Q: What does DFT-PBEsol give for K2BaMgP2 (P-4m2)?
A: The hole mass (harmonic mean over directions) is 2.611 m_e.